{"compound": "zinc-blende BeS", "space_group": "F4̄3m", "system": "free carriers (electrons)", "method": "PBEsol on HSE06 bands", "highest phonon energy ħω_max [meV]": 83}
{"compound": "CeH₂CP₂O₆", "space_group": "C2/m", "system": "T/K = 600", "method": "r²SCAN+U", "size of cubic forces relative to harmonic forces in per cent for classical thermal motion": 20}
{"compound": "CaMg₂Pt₃", "space_group": "P4/mmm", "method": "PET-OMat-S (machine-learned potential)", "lowest optical phonon frequency at Γ (imaginary shown as negative) [cm-1]": 60.76}
{"compound": "RuIrGa₂", "space_group": "P4/mmm", "method": "DFT (r2SCAN)", "density of states at the Fermi energy including spin-orbit interaction [per eV per atom]": 0.34}
{"compound": "V₆CrCo", "space_group": "Cmmm", "method": "DFT (r2SCAN)", "DOS spin polarization at EF [%]": 4}
{"compound": "C₄H₄N₆", "space_group": "Fdd2", "method": "r²SCAN+rVV10", "average partial charge on carbon by Bader partitioning [e]": 0.42, "average partial charge on hydrogen by Bader partitioning [e]": 0.18, "average partial charge on nitrogen by Bader partitioning [e]": -0.40}
{"compound": "FeCuAlGe", "space_group": "F4̄3m", "method": "DFT (PBEsol)", "highest magnetic moment on any atom [μB]": 1.04, "volume magnetization μ0M [T]": 0.00, "abs((N_↑ − N_↓)/(N_↑ + N_↓)) at EF [%]": 0.00, "energy of the lowest non-ferromagnetic order relative to the ferromagnetic state [meV per magnetic atom]": -20}
{"compound": "amorphous Si64Mg36 oxide", "method": "r²SCAN+rVV10", "remark": "a learned potential made the glass", "dens. [g/cm³]": 2.579, "modulus of elasticity in tension [GPa]": 82.231, "mean cationic coordination number ⟨CN⟩": 4.240, "bond length (mean) [Å]": 1.784, "energy of formation ΔEf [eV/atom]": -2.967}
{"compound": "SrThBr6", "space_group": "R-3", "method": "hybrid DFT (HSE06)", "ΔHf [eV/atom]": -2.12}
{"compound": "Nd₂(C₃H₂O₆)₃·6H₂O", "space_group": "R32", "method": "r²SCAN+rVV10", "vibrational Helmholtz free energy at 50 K [meV per atom]": 177, "vibrational Helmholtz free energy at 100 K [meV per atom]": 176, "vibrational Helmholtz free energy at 200 K [meV per atom]": 170, "vibrational Helmholtz free energy at 298 K [meV per atom]": 159, "vibrational Helmholtz free energy at 600 K [meV per atom]": 101, "vibrational Helmholtz free energy at 1000 K [meV per atom]": -16}
{"compound": "PbZr(PO₄)₂", "space_group": "C2/m", "method": "DFT (r2SCAN)", "shortest P–O distance [Å]": 1.51, "shortest Zr–O distance [Å]": 2.03, "shortest Pb–O distance [Å]": 2.60}
{"compound": "α-Al₂O₃", "space_group": "R3̄c", "system": "Zr dopant on an Al site paired with a Zn dopant on an Al site (Zr_Al–Zn_Al)", "method": "hybrid DFT (HSE06)", "metastable E(-1/-2) - E_VBM [eV]": 8.00, "metastable E_CBM - E(-1/-2) [eV]": 0.11}